Computed values

Ba2ScGaSe5 in Cmc21; r2SCAN+rVV10; K_0 43 GPa
AgAlSiTe4 in I-4, holes; HSE06+SOC; peak relaxation-time-normalized power factor at 300 K 10 ×10¹⁰ W/(m K² s); peak relaxation-time-normalized power factor at 600 K 30 ×10¹⁰ W/(m K² s); peak relaxation-time-normalized power factor at 900 K 44 ×10¹⁰ W/(m K² s)
In3GeO6 in Cmc2_1; DFT-r2SCAN; lattice vibrational free energy at 50 K 56 meV/atom; lattice vibrational free energy at 100 K 54 meV/atom; lattice vibrational free energy at 200 K 43 meV/atom; lattice vibrational free energy at 298 K 23 meV/atom; lattice vibrational free energy at 600 K -76 meV/atom; lattice vibrational free energy at 1000 K -263 meV/atom
Ta3MnFe8 intermetallic in R3m; DFT-r2SCAN; g(E_F) 0.57 per eV per atom
BaTaNbO6 in Cm; AM05; effective mass of electrons 1.19 m_0
langasite-type La3Ga5ZrO14, free holes; HSE06+SOC; Seebeck coefficient (1e+18 cm⁻³ doping, 600 K) 794 μV K⁻¹; Seebeck coefficient (1e+19 cm⁻³ doping, 600 K) 596 μV K⁻¹; Seebeck coefficient (1e+20 cm⁻³ doping, 600 K) 397 μV K⁻¹; Seebeck coefficient (1e+21 cm⁻³ doping, 600 K) 200 μV K⁻¹
P-3m1 SrMg2Sb2(0001) on P-3m1 HfS2(0001); r2SCAN+rVV10 with HSE06 band edges; valence band offset of the film with respect to the substrate 1.59 eV; conduction band offset of the film with respect to the substrate 1.04 eV
Ba4AlSn3 intermetallic in Pmm2; DFT-r2SCAN; elastic modulus c11 58.6 GPa; elastic modulus c12 18.8 GPa; elastic modulus c13 13.0 GPa; elastic modulus c22 54.4 GPa; elastic modulus c23 18.1 GPa; elastic modulus c33 49.6 GPa
indium gallium antimonide InGa7Sb8 in F-43m, electrons in the conduction band; HSE06+SOC; Seebeck coefficient (1e+18 cm⁻³ doping, 900 K) -279 μV K⁻¹; Seebeck coefficient (1e+19 cm⁻³ doping, 900 K) -244 μV K⁻¹; Seebeck coefficient (1e+20 cm⁻³ doping, 900 K) -171 μV K⁻¹
Ni2RhB in Cmcm; DFT-r2SCAN; main component V_zz of the EFG tensor at Ni -1.10 ×10²¹ V/m²; Ni quadrupolar asymmetry parameter η_Q 0.05; unsigned quadrupole coupling constant (QCC) of Ni 4.30 MHz; highest NQR transition frequency for Ni 2.15 MHz; main component V_zz of the EFG tensor at Rh -1.20 ×10²¹ V/m²; Rh quadrupolar asymmetry parameter η_Q 0.27
film of cubic Sc3InN(111) on 6H SiC(0001)B; r2SCAN+rVV10 (remark: this method failed a lab check: work of separation); work of separation per unit area 4.65 J/m²
C13H10Cl2O3 in P-1; r2SCAN+rVV10 shifted to the HSE06 gap; direct-transition absorption onset at α = 1 × 10⁴ cm⁻¹ 3.85 eV; theoretical onset energy in excess of the band gap E_g 0.02 eV; direct-transition absorption onset at α = 10 × 10⁴ cm⁻¹ 3.88 eV; α at 589 nm (direct transitions only) 0.00 per μm; ideal solar cell efficiency for a 0.5 μm thick absorber with direct absorption only 0.2 %
Sc2ZrN3 in P-3m1, (10-10) surface, 11.0 Å film; optB88-vdW; electronic density of states near the Fermi level (within about 0.2 eV) 0.257 states/eV per atom
bilayer with HfSeS on top of MoTe2; r2SCAN+rVV10; E_b 15.4 meV Å⁻²; d_interlayer 3.59 Å; interface dipole Δ 0.114 eV
barium tin ruthenium oxide Ba2SnRuO6 in Fm-3m; DFT-r2SCAN; largest magnetic moment from the spin density integrated over an atomic sphere 1.11 μB
NaHF2 in R-3m; DFT-PBEsol; K_0 34 GPa
Cs5AsP4Se12 in P42/m; r2SCAN+rVV10; main component V_zz of the EFG tensor at As -2.60 ×10²¹ V/m²; As quadrupolar asymmetry parameter η_Q 0.71; unsigned quadrupole coupling constant (QCC) of As 19.6 MHz; highest NQR transition frequency for As 10.6 MHz
omeiite (OsAs2), (110) slab; DFT-r2SCAN; specific surface energy 1.67 J/m²
cesium ytterbium sulfide CsYbS2 in P6_3/mmc; r2SCAN+rVV10; K_0 45 GPa
K2YInCl6 in R3; r2SCAN+rVV10; electron density-of-states effective mass 5.5 m_0; CB effective density of states at 300 K 3.2e+20 cm^-3; energy separation to the next conduction band 0.15 eV; effective mass of holes 2.0 m_0; density-of-states mass m_d* for holes 2.1 m_0; 300 K effective density of valence-band states N_V 7.5e+19 cm^-3
CF2OS in P2_1/c; r2SCAN+D3(BJ); average volume per atom 15.3 Å3/atom
copper vanadium fluoride CuV2F12 in P-1; r2SCAN+U+rVV10; E_hull 0.0 meV/atom; mass density 3.63 g/cm³
tantalum ruthenium germanide TaRuGe in Ima2; DFT-r2SCAN; minimum Ru–Ge interatomic distance 2.51 Å; minimum Ta–Ge interatomic distance 2.67 Å
Tb3SiBr3 in I4_132; r2SCAN+rVV10; g(E_F) 0.31 per eV per atom